{"compound": "orthorhombic Au6 Pd5 Sn1", "space_group": "Immm, orthorhombic", "method": "r2SCAN", "ρλ along the worst axis [×10⁻¹⁶ Ω m²]": 14.2}
{"compound": "monoclinic Ga3 N3 Ta4 Y2", "space_group": "C2/c, monoclinic", "method": "r2SCAN", "ρλ along the worst axis [×10⁻¹⁶ Ω m²]": 37.0}
{"compound": "tetragonal In1 S4 Sc8", "space_group": "I4/m, tetragonal", "method": "r2SCAN", "ρλ along the worst axis [×10⁻¹⁶ Ω m²]": 58.6}
{"compound": "monoclinic Ba1 In1 Mg1", "space_group": "C2/m, monoclinic", "method": "r2SCAN", "ρλ along the worst axis [×10⁻¹⁶ Ω m²]": 35.9}
{"compound": "Ba6PdAu", "space_group": "R-3", "method": "r2SCAN", "ρλ along the worst axis [×10⁻¹⁶ Ω m²]": 62.0, "current spin polarization [%]": 14}
{"compound": "orthorhombic As2 S1 Ti5", "space_group": "Pbam, orthorhombic", "method": "r2SCAN", "ρλ along the worst axis [×10⁻¹⁶ Ω m²]": 27.7}
{"compound": "tetragonal Ga1 Zn3", "space_group": "I4/mmm, tetragonal", "method": "r2SCAN", "ρλ along the worst axis [×10⁻¹⁶ Ω m²]": 6.86}
{"compound": "orthorhombic Co6 In5 Mn1", "space_group": "Cmmm, orthorhombic", "method": "r2SCAN", "ρλ along the worst axis [×10⁻¹⁶ Ω m²]": 28.2}